Computed values

wurtz-stannite Ag₂CdSiS₄ by r2SCAN -> vibrational Helmholtz free energy at 50 K 37 meV per atom, vibrational Helmholtz free energy at 100 K 31 meV per atom, vibrational Helmholtz free energy at 200 K 10 meV per atom, vibrational Helmholtz free energy at 298 K -22 meV per atom, vibrational Helmholtz free energy at 600 K -159 meV per atom, vibrational Helmholtz free energy at 1000 K -400 meV per atom
orthorhombic BaDy₂MnO₅ (space group Pnma) by r²SCAN+U -> vibrational Helmholtz free energy at 50 K 50 meV per atom, vibrational Helmholtz free energy at 100 K 48 meV per atom, vibrational Helmholtz free energy at 200 K 35 meV per atom, vibrational Helmholtz free energy at 298 K 13 meV per atom, vibrational Helmholtz free energy at 600 K -92 meV per atom, vibrational Helmholtz free energy at 1000 K -290 meV per atom
rhombohedral ScFe₆Ge₄ (space group R3̄m) by r2SCAN -> vibrational Helmholtz free energy at 50 K 35 meV per atom, vibrational Helmholtz free energy at 100 K 33 meV per atom, vibrational Helmholtz free energy at 200 K 17 meV per atom, vibrational Helmholtz free energy at 298 K -8 meV per atom, vibrational Helmholtz free energy at 600 K -130 meV per atom, vibrational Helmholtz free energy at 1000 K -350 meV per atom
BaAu2SnSe3S (space group P1) by r²SCAN+rVV10 -> vibrational Helmholtz free energy at 50 K 22 meV per atom, vibrational Helmholtz free energy at 100 K 14 meV per atom, vibrational Helmholtz free energy at 200 K -16 meV per atom, vibrational Helmholtz free energy at 298 K -56 meV per atom, vibrational Helmholtz free energy at 600 K -225 meV per atom, vibrational Helmholtz free energy at 1000 K -507 meV per atom
hcp Re (space group P6₃/mmc) by r2SCAN -> vibrational Helmholtz free energy at 50 K 25 meV per atom, vibrational Helmholtz free energy at 100 K 21 meV per atom, vibrational Helmholtz free energy at 200 K -1 meV per atom, vibrational Helmholtz free energy at 298 K -34 meV per atom, vibrational Helmholtz free energy at 600 K -179 meV per atom, vibrational Helmholtz free energy at 1000 K -431 meV per atom
hexagonal MgCrN₂ (space group P6₃/mmc) by r2SCAN -> vibrational Helmholtz free energy at 50 K 88 meV per atom, vibrational Helmholtz free energy at 100 K 88 meV per atom, vibrational Helmholtz free energy at 200 K 84 meV per atom, vibrational Helmholtz free energy at 298 K 76 meV per atom, vibrational Helmholtz free energy at 600 K 18 meV per atom, vibrational Helmholtz free energy at 1000 K -112 meV per atom
rhombohedral Mn₆SbO₁₂ (space group R3̄) by r²SCAN+U -> vibrational Helmholtz free energy at 50 K 67 meV per atom, vibrational Helmholtz free energy at 100 K 66 meV per atom, vibrational Helmholtz free energy at 200 K 58 meV per atom, vibrational Helmholtz free energy at 298 K 43 meV per atom, vibrational Helmholtz free energy at 600 K -39 meV per atom, vibrational Helmholtz free energy at 1000 K -203 meV per atom
monoclinic Ca₃Ga₂N₄ (space group C2/c) by r2SCAN -> vibrational Helmholtz free energy at 50 K 60 meV per atom, vibrational Helmholtz free energy at 100 K 59 meV per atom, vibrational Helmholtz free energy at 200 K 49 meV per atom, vibrational Helmholtz free energy at 298 K 32 meV per atom, vibrational Helmholtz free energy at 600 K -57 meV per atom, vibrational Helmholtz free energy at 1000 K -233 meV per atom
orthorhombic Na₂ZnBr₄ (space group Pnma) by r²SCAN+rVV10 -> vibrational Helmholtz free energy at 50 K 20 meV per atom, vibrational Helmholtz free energy at 100 K 13 meV per atom, vibrational Helmholtz free energy at 200 K -15 meV per atom, vibrational Helmholtz free energy at 298 K -55 meV per atom, vibrational Helmholtz free energy at 600 K -221 meV per atom, vibrational Helmholtz free energy at 1000 K -501 meV per atom
monoclinic KLaPdO₃ (space group C2/m) by r2SCAN -> vibrational Helmholtz free energy at 50 K 47 meV per atom, vibrational Helmholtz free energy at 100 K 45 meV per atom, vibrational Helmholtz free energy at 200 K 31 meV per atom, vibrational Helmholtz free energy at 298 K 8 meV per atom, vibrational Helmholtz free energy at 600 K -102 meV per atom, vibrational Helmholtz free energy at 1000 K -306 meV per atom
cubic Tm₂Mn₂O₇ (space group Fd3̄m) by r²SCAN+U -> vibrational Helmholtz free energy at 50 K 71 meV per atom, vibrational Helmholtz free energy at 100 K 69 meV per atom, vibrational Helmholtz free energy at 200 K 61 meV per atom, vibrational Helmholtz free energy at 298 K 46 meV per atom, vibrational Helmholtz free energy at 600 K -34 meV per atom, vibrational Helmholtz free energy at 1000 K -197 meV per atom
tetragonal Ca₄Bi₂O (space group I4/mmm) by r²SCAN+rVV10 -> vibrational Helmholtz free energy at 50 K 29 meV per atom, vibrational Helmholtz free energy at 100 K 24 meV per atom, vibrational Helmholtz free energy at 200 K 2 meV per atom, vibrational Helmholtz free energy at 298 K -30 meV per atom, vibrational Helmholtz free energy at 600 K -173 meV per atom, vibrational Helmholtz free energy at 1000 K -422 meV per atom
tetragonal Co₈Ir (space group I4/mmm) by r2SCAN -> vibrational Helmholtz free energy at 50 K 36 meV per atom, vibrational Helmholtz free energy at 100 K 34 meV per atom, vibrational Helmholtz free energy at 200 K 19 meV per atom, vibrational Helmholtz free energy at 298 K -6 meV per atom, vibrational Helmholtz free energy at 600 K -124 meV per atom, vibrational Helmholtz free energy at 1000 K -341 meV per atom
K2PbO3 (space group P63/mcm) by r2SCAN -> vibrational Helmholtz free energy at 50 K 45 meV per atom, vibrational Helmholtz free energy at 100 K 43 meV per atom, vibrational Helmholtz free energy at 200 K 29 meV per atom, vibrational Helmholtz free energy at 298 K 6 meV per atom, vibrational Helmholtz free energy at 600 K -106 meV per atom, vibrational Helmholtz free energy at 1000 K -311 meV per atom
monoclinic Ca₅Mn₄O₉ (space group Cm) by r²SCAN+U -> vibrational Helmholtz free energy at 50 K 53 meV per atom, vibrational Helmholtz free energy at 100 K 51 meV per atom, vibrational Helmholtz free energy at 200 K 42 meV per atom, vibrational Helmholtz free energy at 298 K 23 meV per atom, vibrational Helmholtz free energy at 600 K -71 meV per atom, vibrational Helmholtz free energy at 1000 K -255 meV per atom
Ni3B (space group Pnma) by r2SCAN -> vibrational Helmholtz free energy at 50 K 53 meV per atom, vibrational Helmholtz free energy at 100 K 52 meV per atom, vibrational Helmholtz free energy at 200 K 41 meV per atom, vibrational Helmholtz free energy at 298 K 22 meV per atom, vibrational Helmholtz free energy at 600 K -76 meV per atom, vibrational Helmholtz free energy at 1000 K -262 meV per atom
orthorhombic Rb₂CoS₂ (space group Ibam) by r²SCAN+rVV10 -> vibrational Helmholtz free energy at 50 K 26 meV per atom, vibrational Helmholtz free energy at 100 K 20 meV per atom, vibrational Helmholtz free energy at 200 K -4 meV per atom, vibrational Helmholtz free energy at 298 K -39 meV per atom, vibrational Helmholtz free energy at 600 K -191 meV per atom, vibrational Helmholtz free energy at 1000 K -452 meV per atom
orthorhombic GaO (space group Imm2) by r2SCAN -> vibrational Helmholtz free energy at 50 K 63 meV per atom, vibrational Helmholtz free energy at 100 K 61 meV per atom, vibrational Helmholtz free energy at 200 K 51 meV per atom, vibrational Helmholtz free energy at 298 K 33 meV per atom, vibrational Helmholtz free energy at 600 K -58 meV per atom, vibrational Helmholtz free energy at 1000 K -235 meV per atom
rhombohedral Li₄TaNb₃O₁₂ (space group R3) by r2SCAN -> vibrational Helmholtz free energy at 50 K 70 meV per atom, vibrational Helmholtz free energy at 100 K 69 meV per atom, vibrational Helmholtz free energy at 200 K 61 meV per atom, vibrational Helmholtz free energy at 298 K 47 meV per atom, vibrational Helmholtz free energy at 600 K -33 meV per atom, vibrational Helmholtz free energy at 1000 K -194 meV per atom
MnRh2Te2Se2 (space group C2/m) by r2SCAN -> vibrational Helmholtz free energy at 50 K 26 meV per atom, vibrational Helmholtz free energy at 100 K 22 meV per atom, vibrational Helmholtz free energy at 200 K 1 meV per atom, vibrational Helmholtz free energy at 298 K -32 meV per atom, vibrational Helmholtz free energy at 600 K -176 meV per atom, vibrational Helmholtz free energy at 1000 K -426 meV per atom
alpha-SrSiO₃ (space group C2/c) by r2SCAN -> vibrational Helmholtz free energy at 50 K 80 meV per atom, vibrational Helmholtz free energy at 100 K 79 meV per atom, vibrational Helmholtz free energy at 200 K 70 meV per atom, vibrational Helmholtz free energy at 298 K 53 meV per atom, vibrational Helmholtz free energy at 600 K -30 meV per atom, vibrational Helmholtz free energy at 1000 K -192 meV per atom
hexagonal BaP (space group P6̄2m) by r²SCAN+rVV10 -> vibrational Helmholtz free energy at 50 K 26 meV per atom, vibrational Helmholtz free energy at 100 K 21 meV per atom, vibrational Helmholtz free energy at 200 K -3 meV per atom, vibrational Helmholtz free energy at 298 K -38 meV per atom, vibrational Helmholtz free energy at 600 K -188 meV per atom, vibrational Helmholtz free energy at 1000 K -447 meV per atom
tetragonal Sr₂CuO₂Cl₂ (space group I4/mmm) by r2SCAN -> vibrational Helmholtz free energy at 50 K 40 meV per atom, vibrational Helmholtz free energy at 100 K 37 meV per atom, vibrational Helmholtz free energy at 200 K 22 meV per atom, vibrational Helmholtz free energy at 600 K -122 meV per atom, vibrational Helmholtz free energy at 1000 K -338 meV per atom
CdInPS (space group R3m) by r²SCAN+rVV10 -> vibrational Helmholtz free energy at 50 K 34 meV per atom, vibrational Helmholtz free energy at 100 K 30 meV per atom, vibrational Helmholtz free energy at 200 K 9 meV per atom, vibrational Helmholtz free energy at 298 K -21 meV per atom, vibrational Helmholtz free energy at 600 K -156 meV per atom, vibrational Helmholtz free energy at 1000 K -395 meV per atom
tetragonal Ga₂AlSb₃ (space group I4̄m2) by r²SCAN+rVV10 -> vibrational Helmholtz free energy at 50 K 30 meV per atom, vibrational Helmholtz free energy at 100 K 24 meV per atom, vibrational Helmholtz free energy at 298 K -30 meV per atom, vibrational Helmholtz free energy at 600 K -173 meV per atom, vibrational Helmholtz free energy at 1000 K -422 meV per atom
Ba2SrUO6 (space group P21/c) by r2SCAN -> vibrational Helmholtz free energy at 50 K 46 meV per atom, vibrational Helmholtz free energy at 100 K 43 meV per atom, vibrational Helmholtz free energy at 200 K 27 meV per atom, vibrational Helmholtz free energy at 298 K 2 meV per atom, vibrational Helmholtz free energy at 600 K -114 meV per atom, vibrational Helmholtz free energy at 1000 K -325 meV per atom
triclinic Ga₂O(PO₄) (space group P1̄) by r2SCAN -> vibrational Helmholtz free energy at 50 K 86 meV per atom, vibrational Helmholtz free energy at 100 K 84 meV per atom, vibrational Helmholtz free energy at 200 K 77 meV per atom, vibrational Helmholtz free energy at 298 K 63 meV per atom, vibrational Helmholtz free energy at 600 K -11 meV per atom, vibrational Helmholtz free energy at 1000 K -162 meV per atom
orthorhombic Cs₂Li₁₄Pb₃O₁₄ (space group Immm) by r2SCAN -> vibrational Helmholtz free energy at 50 K 66 meV per atom, vibrational Helmholtz free energy at 100 K 64 meV per atom, vibrational Helmholtz free energy at 200 K 56 meV per atom, vibrational Helmholtz free energy at 298 K 40 meV per atom, vibrational Helmholtz free energy at 600 K -44 meV per atom, vibrational Helmholtz free energy at 1000 K -211 meV per atom
MnAlSiO5 (space group Pnnm) by r²SCAN+U -> vibrational Helmholtz free energy at 50 K 91 meV per atom, vibrational Helmholtz free energy at 100 K 90 meV per atom, vibrational Helmholtz free energy at 200 K 85 meV per atom, vibrational Helmholtz free energy at 298 K 75 meV per atom, vibrational Helmholtz free energy at 600 K 10 meV per atom, vibrational Helmholtz free energy at 1000 K -127 meV per atom
WC-type NbN (space group P6̄m2) by r2SCAN -> vibrational Helmholtz free energy at 50 K 75 meV per atom, vibrational Helmholtz free energy at 100 K 74 meV per atom, vibrational Helmholtz free energy at 200 K 69 meV per atom, vibrational Helmholtz free energy at 298 K 58 meV per atom, vibrational Helmholtz free energy at 600 K -11 meV per atom, vibrational Helmholtz free energy at 1000 K -158 meV per atom
monoclinic Sr₃CuIrO₆ (space group C2/c) by r2SCAN -> vibrational Helmholtz free energy at 50 K 54 meV per atom, vibrational Helmholtz free energy at 100 K 51 meV per atom, vibrational Helmholtz free energy at 200 K 40 meV per atom, vibrational Helmholtz free energy at 298 K 20 meV per atom, vibrational Helmholtz free energy at 600 K -81 meV per atom, vibrational Helmholtz free energy at 1000 K -271 meV per atom
monoclinic Ca₂Sn₃O₈ (space group C2/m) by r2SCAN -> vibrational Helmholtz free energy at 50 K 66 meV per atom, vibrational Helmholtz free energy at 100 K 64 meV per atom, vibrational Helmholtz free energy at 200 K 56 meV per atom, vibrational Helmholtz free energy at 298 K 40 meV per atom, vibrational Helmholtz free energy at 600 K -44 meV per atom, vibrational Helmholtz free energy at 1000 K -211 meV per atom